Simulation summary

## rhombohedral Cs2TlSc3F12 (R-3m, No. 166)
r²SCAN results
energy above the convex hull: 13 meV/atom
E_coh per atom: 5.20 eV atom⁻¹
theoretical density: 4.11 g/cm3
formation enthalpy with spin-orbit coupling: -3.744 eV atom⁻¹

## monoclinic Ac5O4(SeO3)2Cl3 (C2/m, No. 12)
r²SCAN results
energy above the convex hull: 18 meV/atom
E_coh per atom: 5.59 eV atom⁻¹
theoretical density: 6.73 g/cm3
formation enthalpy with spin-orbit coupling: -2.835 eV atom⁻¹